Computed values

Q: What does r²SCAN give for La3Zn2Ga (P4/mmm)?
A: The closest La–Zn contact distance is 3.23 angstrom and the closest La–Ga contact distance is 3.25 angstrom.